Computed values

orthorhombic Cr3Si5B in #47 was studied in r²SCAN, where its shear modulus equals 188 GPa and its Young's modulus E equals 439 GPa. orthorhombic Sr3TlBi2 in #71 was studied in r²SCAN+rVV10, where its electronic DOS at the Fermi energy equals 0.13 per eV per atom.